DFT results

According to DFT (r2SCAN), the (01-11) surface of Pr2O2S [P-3m1] (remark: 4f levels left out) has a surface ionisation energy of 5.19 eV. At the r²SCAN+rVV10 level, the (010) surface of KCuHfS3 [Cmcm] shows a surface ionisation energy of 2.02 eV. At the DFT (r2SCAN) level, the (1 1 0) facet of Al2TeS2 [I41md] shows a surface ionisation energy of 5.63 eV. At the r²SCAN+rVV10+SOC level, the (1 0 0) facet of Pb4SnS5 [C2/m] (12.0 Å film) shows a surface ionisation energy of 4.88 eV. According to hybrid DFT (HSE06), the (1 0 0) facet of ordered Hg0.25Cd0.75Se [P-43m] (terminated by Cd (out of HgCd) over 2 Se, from the bulk band edges) has a surface ionisation energy of 5.82 eV. According to HSE12s, the (1 1 1) facet of thallium chloroplatinate [Fm-3m] (16.8 Å film) has a surface ionisation energy of 7.79 eV. According to DFT (r2SCAN), the (1 0 0) facet of monoclinic CaSi2O5 has a surface ionisation energy of 6.81 eV. At the DFT (r2SCAN) level, the (10-14) facet of KTlO2 [R-3m] (terminated by O over KTl, from the bulk band edges) shows a surface ionisation energy of 4.74 eV. According to DFT (r2SCAN), the (10-11) surface of Ti2Ru3As2 [R3m] (ending in Ti over Ru, As, Ru, Ti and Ru, from the bulk band edges) has a surface ionisation energy of 3.17 eV. According to r²SCAN+U, the (11-1) surface of thortveitite-type Mn2P2O7 [C2/m] (ending in half a plane of O over half a plane of O and P, from the bulk band edges) has a surface ionisation energy of 7.70 eV. According to hybrid DFT (HSE06), the (0 1 0) facet of InAl2P3 [Cc] (terminated by InAlP over P, from the bulk band edges) has a surface ionisation energy of 5.98 eV. At the DFT (r2SCAN) level, the (01-12) facet of yttrium(III) oxide [R-3c] shows a surface ionisation energy of 4.72 eV. At the hybrid DFT (HSE06) level, the (010) surface of α-Cu3V2O8 [P-1] (ending in half a plane of Cu over O, from the bulk band edges) shows a surface ionisation energy of 8.01 eV. According to DFT (r2SCAN), the (11-20) facet of wurtzite copper(I) hydride (terminated by CuH over CuH, from the bulk band edges) has a surface ionisation energy of 4.52 eV. According to DFT (r2SCAN), the (1 0 0) facet of silver orthosilicate [P42/n] (terminated by Ag (out of AgO) over O (out of AgO), Ag, O, Si, O, Ag, AgO, AgO and Ag, from the bulk band edges) has a surface ionisation energy of 5.31 eV. At the hybrid DFT (HSE06) level, the (102) surface of Zn3BeTe4 [I-42m] (ending in Te over Zn3BeTe2, from the bulk band edges) shows a surface ionisation energy of 5.64 eV.